monoclinic Y$_{4}$S$_{2}$TeSeH$_{4}$ in C2/m | PBEsol | electron effective mass: 0.26 m_e
orthorhombic Na$_{2}$SnBr$_{4}$ in Cmmm, Tl$_{Sn}$, substitution level 1/4 | AM05 | substitution energy: 0.75 eV